Computed values

[r2SCAN+rVV10] Sr₂BeSi [P6₃/mmc]: volume of the conventional unit cell = 237.0 Å³, number of atoms in the cell = 8, volume per atom = 29.62 Å³
[r²SCAN] Cd₄MgHgSe₄Te₂ [Pmm2]: unit cell volume = 367.3 Å³, number of atoms in the cell = 12